Simulation summary

Compound & Space group & System & Functional & Remark & Result \\
\hline
Y2Sb & I4/mmm & - & r²SCAN+rVV10 & - & log moment slope with log volume 3.12; hydrostatic bulk modulus 61.9 GPa \\
monoclinic Au₅Ag₄In₃ & Cm & neutral In vacancy (next to 3 Ag, 3 Au and 6 In), 36-atom simulation cell, with respect to the elemental phases & HSE06 & doubtful: it includes the strain energy of another functional's geometry & defect formation energy 0.63 eV \\
orthorhombic Ru₄Si₃ (001)/rock-salt LiF (100) interface & - & - & r²SCAN+rVV10 with HSE06 band edges & this method failed a lab check: a barrier's change between two metals on one substrate & electron barrier 6.11 eV; hole barrier 5.74 eV \\
Cu2SeF & C2/m & - & r2SCAN & - & plasma frequency 3.34 eV; rms Fermi velocity 3.99 ×10⁵ m/s; resistivity times mean free path 18.3 ×10⁻¹⁶ Ω m²; lowest plasma frequency 1.42 eV; highest plasma frequency 4.22 eV; resistivity times mean free path along best axis 11.5 ×10⁻¹⁶ Ω m² \\